DFT results

With TPSS, we obtain for Hf2MoAu (P4/mmm) a volume of the unit cell (Z = 1) of 74.32 Å³.